r²SCAN+rVV10 predicts that tetragonal La₄Sb₂N (space group I4/mmm) has a wavelength at the reflectance minimum of 700 nm and a reflectance at the local minimum of the reflection spectrum of 27 %.
r2SCAN gives tetragonal Ca₂NiZn₃Ga₄ (space group P4̄m2) a wavelength at the reflectance minimum of 480 nm and a reflectance at the local minimum of the reflection spectrum of 52 %.